Computed values

We ran PET-MAD-S 1.6 (machine-learned potential) on Ag3VO4 in C2/c, No. 15 and found that its unit cell volume is 463.6 Å³ and its number of formula units Z is 4.
When LiNb10O18 in P21/c is calculated with r2SCAN, the unit cell volume is 711.7 Å³ and the number of formula units Z is 2.
When NaGaTe2 in I4/mcm, No. 140 is calculated with r2SCAN+rVV10, the unit cell volume is 453.1 Å³ and the number of atoms in the cell is 16.
When VN2H2 in P-3m1 is calculated with r2SCAN, the unit cell volume is 40.00 Å³ and the number of atoms in the cell is 5.
When Nb2VCN2 in Amm2, No. 38 is calculated with AM05, the unit cell volume is 121.7 Å³, the number of atoms in the cell is 12 and the volume per atom is 10.15 Å³.
We ran r2SCAN+rVV10 on TiCrN in P4/nmm and found that its unit cell volume (Z = 2) is 61.30 Å³ and its volume per atom is 10.22 Å³.
When CaZrO3 in Cm, No. 8 is calculated with r2SCAN, the unit cell volume is 392.5 Å³ and the number of atoms in the cell is 30.
We ran r2SCAN on HfV2P in Cmcm and found that its unit cell volume is 237.1 Å³ and its number of formula units Z is 4.
We ran r2SCAN+rVV10 on XeNO3F in P21/c, No. 14 and found that its unit cell volume (24 atoms) is 378.7 Å³ and its volume per atom is 15.78 Å³.
When Ra2FeRuO6 in P-6m2, No. 187 is calculated with r2SCAN+U, the unit cell volume (20 atoms) is 289.4 Å³.
When LaPd2Pt2Cd4 in I4/mmm, No. 139 is calculated with PBEsol, the unit cell volume is 346.5 Å³, the number of formula units Z is 2 and the volume per atom is 19.25 Å³.
When LiRhCuBi in F-43m, No. 216 is calculated with PBE, the unit cell volume is 264.8 Å³ and the number of atoms in the cell is 16.
We ran r2SCAN on CuAlS2 in P3m1, No. 156 and found that its unit cell volume is 65.72 Å³ and its number of formula units Z is 1.
When Zn2Pt2SnO8 in P43212, No. 96 is calculated with r2SCAN, the unit cell volume (52 atoms) is 622.4 Å³.
We ran r2SCAN on BaAuZn2Si in I4mm, No. 107 and found that its unit cell volume is 213.8 Å³ and its number of atoms in the cell is 10.
We ran rev-vdW-DF2 on 1T-TaTe2 in P-3m1, No. 164 and found that its unit cell volume (3 atoms) is 80.57 Å³.
When AlSb in F-43m is calculated with SevenNet-l3i5+D3(BJ) (machine-learned potential), the unit cell volume (Z = 4) is 233.7 Å³.
When Ag4MoWO8 in F-43m, No. 216 is calculated with PET-OMat-S (machine-learned potential), the unit cell volume is 849.4 Å³ and the number of atoms in the cell is 56.
We ran PBEsol on Sc3Pd2Al2Ga2 in Pm, No. 6 and found that its unit cell volume is 155.4 Å³, its number of formula units Z is 1 and its volume per atom is 17.27 Å³.
We ran HSE12s on CaDyIr2Al in C2, No. 5 and found that its unit cell volume is 201.0 Å³ and its number of atoms in the cell is 10.
When NaCa3Ag2P3 in Amm2, No. 38 is calculated with r2SCAN, the unit cell volume (Z = 2) is 371.9 Å³.
We ran r2SCAN+rVV10 on BiZnO3 in R3 and found that its unit cell volume (hexagonal axes) is 375.6 Å³ and its number of atoms in the cell is 30.
When SrCaS2 in I41/amd, No. 141 is calculated with PBEsol, the unit cell volume is 394.0 Å³, the number of formula units Z is 4 and the volume per atom is 24.62 Å³.
We ran LAK on Y2PtAu in Fm-3m, No. 225 and found that its unit cell volume (Z = 4) is 367.6 Å³.
We ran PBE on Ti3Co2PtGeSi2 in Amm2, No. 38 and found that its unit cell volume is 251.7 Å³ and its number of atoms in the cell is 18.
We ran r2SCAN on Ge3Si5 in R3m, No. 160 and found that its unit cell volume (hexagonal axes, 24 atoms) is 504.7 Å³.
When B3N2As in I-4m2, No. 119 is calculated with SCAN, the unit cell volume (12 atoms) is 97.84 Å³ and the volume per atom is 8.153 Å³.
We ran r2SCAN on Na2RuSbO6 in C2/m and found that its unit cell volume is 228.6 Å³ and its number of formula units Z is 2.
We ran PBEsol on HfTiPd2W2 in Imm2, No. 44 and found that its unit cell volume is 200.7 Å³ and its number of formula units Z is 2.
When LiBGeS4 in C2, No. 5 is calculated with PET-OMat-S+D3(BJ) (machine-learned potential), the unit cell volume is 836.5 Å³ and the number of atoms in the cell is 42.
We ran r2SCAN on Sr3AsP2 in P-62m, No. 189 and found that its unit cell volume (12 atoms) is 352.6 Å³ and its volume per atom is 29.38 Å³.
When NaAuRe2O8 in I-4, No. 82 is calculated with r2SCAN, the unit cell volume (Z = 2) is 334.0 Å³.